Zn3CuPt6 (space group P21/m, #11) | r2SCAN | V_zz at the Cu nucleus: -0.36 ×10²¹ V/m² | magnitude of the Cu quadrupole coupling constant: 1.92 MHz | highest-frequency Cu NQR line: 0.963 MHz
GaMnLaO5 (space group Pbam, #55) | r2SCAN+U | V_zz at the La nucleus: 10.7 ×10²¹ V/m² | EFG asymmetry parameter η at the La site: 0.29 | magnitude of the La quadrupole coupling constant: 53.5 MHz | highest-frequency La NQR line: 11.4 MHz | V_zz at the Mn nucleus: -2.71 ×10²¹ V/m² | EFG asymmetry parameter η at the Mn site: 0.26
Rh3Mg2P (space group R-3m, #166) | r2SCAN | V_zz at the Mg nucleus: -1.05 ×10²¹ V/m² | EFG asymmetry parameter η at the Mg site: 0.00 | magnitude of the Mg quadrupole coupling constant: 5.05 MHz | highest-frequency Mg NQR line: 1.52 MHz | V_zz at the Rh nucleus: -8.14 ×10²¹ V/m² | EFG asymmetry parameter η at the Rh site: 0.39
C19H11Cl2CuN3OS2 (space group P-1, #2) | r2SCAN+rVV10 | V_zz at the Cu nucleus: -13.8 ×10²¹ V/m² | EFG asymmetry parameter η at the Cu site: 0.04 | magnitude of the Cu quadrupole coupling constant: 73.6 MHz | highest-frequency Cu NQR line: 36.8 MHz | V_zz at the O nucleus: 14.5 ×10²¹ V/m² | EFG asymmetry parameter η at the O site: 0.38
Ac2SI2 (space group R-3m, #166) | r2SCAN+rVV10 | V_zz at the Ac nucleus: 0.55 ×10²¹ V/m² | EFG asymmetry parameter η at the Ac site: 0.03 | V_zz at the S nucleus: 0.04 ×10²¹ V/m² | V_zz at the I nucleus: 3.28 ×10²¹ V/m² | EFG asymmetry parameter η at the I site: 0.00 | magnitude of the I quadrupole coupling constant: 54.6 MHz
NiSrF4 (space group P21/c, #14) | r2SCAN+U | V_zz at the Sr nucleus: 6.44 ×10²¹ V/m² | EFG asymmetry parameter η at the Sr site: 0.58 | magnitude of the Sr quadrupole coupling constant: 47.5 MHz | highest-frequency Sr NQR line: 7.69 MHz | V_zz at the Ni nucleus: 1.58 ×10²¹ V/m² | EFG asymmetry parameter η at the Ni site: 0.20
Mg3Ga2 (space group Immm) | r2SCAN | V_zz at the Ga nucleus: -3.05 ×10²¹ V/m² | EFG asymmetry parameter η at the Ga site: 0.15 | magnitude of the Ga quadrupole coupling constant: 12.6 MHz | highest-frequency Ga NQR line: 6.33 MHz
PbBaCs2Sb2 (space group Pmc21, #26) | r2SCAN+rVV10 | V_zz at the Ba nucleus: 11.3 ×10²¹ V/m² | EFG asymmetry parameter η at the Ba site: 0.15 | magnitude of the Ba quadrupole coupling constant: 64.4 MHz | highest-frequency Ba NQR line: 32.3 MHz | V_zz at the Pb nucleus: -23.6 ×10²¹ V/m² | EFG asymmetry parameter η at the Pb site: 0.00
PaBiLi2O6 (space group R-3, #148) | r2SCAN | V_zz at the Li nucleus: 0.198 ×10²¹ V/m² | EFG asymmetry parameter η at the Li site: 0.00 | magnitude of the Li quadrupole coupling constant: 0.191 MHz | highest-frequency Li NQR line: 0.096 MHz | V_zz at the Bi nucleus: 2.52 ×10²¹ V/m² | EFG asymmetry parameter η at the Bi site: 0.00
ZnMgBiO4 (space group Imma, #74) | r2SCAN | V_zz at the Bi nucleus: -21.7 ×10²¹ V/m² | EFG asymmetry parameter η at the Bi site: 0.47 | magnitude of the Bi quadrupole coupling constant: 221 MHz | highest-frequency Bi NQR line: 36.3 MHz | V_zz at the Mg nucleus: -0.38 ×10²¹ V/m² | EFG asymmetry parameter η at the Mg site: 0.78
Zn12Ag3Cu (space group P4/mmm, #123) | r2SCAN | V_zz at the Cu nucleus: 0.51 ×10²¹ V/m² | EFG asymmetry parameter η at the Cu site: 0.00 | magnitude of the Cu quadrupole coupling constant: 2.73 MHz | highest-frequency Cu NQR line: 1.37 MHz
In3RhY4 (space group P4/mmm, #123) | r2SCAN | V_zz at the Rh nucleus: 2.16 ×10²¹ V/m² | EFG asymmetry parameter η at the Rh site: 0.00
Ti2FeNiBi2 (space group I-42d) | r2SCAN | V_zz at the Ni nucleus: -0.53 ×10²¹ V/m² | EFG asymmetry parameter η at the Ni site: 0.00 | magnitude of the Ni quadrupole coupling constant: 2.10 MHz | highest-frequency Ni NQR line: 1.05 MHz | V_zz at the Bi nucleus: -7.25 ×10²¹ V/m² | EFG asymmetry parameter η at the Bi site: 0.86
C11H11FN2O (space group P21, #4) | r2SCAN+rVV10 | V_zz at the O nucleus: 16.2 ×10²¹ V/m² | EFG asymmetry parameter η at the O site: 0.92 | magnitude of the O quadrupole coupling constant: 10.0 MHz | highest-frequency O NQR line: 2.68 MHz | V_zz at the F nucleus: 27.3 ×10²¹ V/m² | EFG asymmetry parameter η at the F site: 0.17
RuCoScP2 (space group I-4m2, #119) | r2SCAN | V_zz at the Sc nucleus: -1.17 ×10²¹ V/m² | EFG asymmetry parameter η at the Sc site: 0.00 | magnitude of the Sc quadrupole coupling constant: 6.21 MHz | highest-frequency Sc NQR line: 1.33 MHz | V_zz at the Co nucleus: -1.80 ×10²¹ V/m² | EFG asymmetry parameter η at the Co site: 0.00
LiRbI2Br6 (space group P1, #1) | r2SCAN+rVV10 | V_zz at the Rb nucleus: 1.46 ×10²¹ V/m² | EFG asymmetry parameter η at the Rb site: 0.74 | magnitude of the Rb quadrupole coupling constant: 4.73 MHz | highest-frequency Rb NQR line: 2.57 MHz | V_zz at the Li nucleus: -0.09 ×10²¹ V/m² | EFG asymmetry parameter η at the Li site: 0.49
ScY2Ca (space group P4/mmm, #123) | r2SCAN | V_zz at the Sc nucleus: 2.62 ×10²¹ V/m² | EFG asymmetry parameter η at the Sc site: 0.00 | magnitude of the Sc quadrupole coupling constant: 14.0 MHz | highest-frequency Sc NQR line: 2.99 MHz
Ag3Pd2Ba (space group P6/mmm, #191) | r2SCAN | V_zz at the Ba nucleus: 11.0 ×10²¹ V/m² | EFG asymmetry parameter η at the Ba site: 0.00 | magnitude of the Ba quadrupole coupling constant: 62.7 MHz | highest-frequency Ba NQR line: 31.4 MHz | V_zz at the Pd nucleus: -6.64 ×10²¹ V/m² | EFG asymmetry parameter η at the Pd site: 0.00
Ga3Y4Si (space group Pmm2, #25) | r2SCAN | V_zz at the Si nucleus: -1.94 ×10²¹ V/m² | EFG asymmetry parameter η at the Si site: 0.76
GdAsTe (space group Pnma, #62) | r2SCAN+rVV10 | V_zz at the Gd nucleus: -1.26 ×10²¹ V/m² | EFG asymmetry parameter η at the Gd site: 0.31 | magnitude of the Gd quadrupole coupling constant: 38.6 MHz | highest-frequency Gd NQR line: 19.6 MHz | V_zz at the As nucleus: -28.2 ×10²¹ V/m² | EFG asymmetry parameter η at the As site: 0.35
Ni6SrGe4 (space group P-6m2, #187) | r2SCAN | V_zz at the Sr nucleus: -1.72 ×10²¹ V/m² | EFG asymmetry parameter η at the Sr site: 0.00 | magnitude of the Sr quadrupole coupling constant: 12.7 MHz | highest-frequency Sr NQR line: 2.11 MHz
AlRh2 (space group Cmcm, #63) | r2SCAN | V_zz at the Al nucleus: -0.93 ×10²¹ V/m² | EFG asymmetry parameter η at the Al site: 0.88 | magnitude of the Al quadrupole coupling constant: 3.31 MHz | highest-frequency Al NQR line: 0.892 MHz
In2Au2Ba (space group I4/mmm, #139) | r2SCAN | V_zz at the Ba nucleus: 7.29 ×10²¹ V/m² | EFG asymmetry parameter η at the Ba site: 0.00 | magnitude of the Ba quadrupole coupling constant: 41.6 MHz | highest-frequency Ba NQR line: 20.8 MHz | V_zz at the In nucleus: -4.21 ×10²¹ V/m² | EFG asymmetry parameter η at the In site: 0.00
Sr2NbN3 (space group Cmc21) | r2SCAN | V_zz at the Sr nucleus: 1.61 ×10²¹ V/m² | EFG asymmetry parameter η at the Sr site: 0.94 | magnitude of the Sr quadrupole coupling constant: 11.9 MHz | highest-frequency Sr NQR line: 1.83 MHz | V_zz at the Nb nucleus: 8.25 ×10²¹ V/m² | EFG asymmetry parameter η at the Nb site: 0.35